Calculated properties

r2SCAN meta-GGA predicts that rhombohedral CaLa₂NiPt₈ [R3̄m, No. 166] has an electrons per atom (filled shells, Pt 5d) of 9.0 and a band centre from the Fermi level (filled shells, Pt 5d) of -3.30 eV.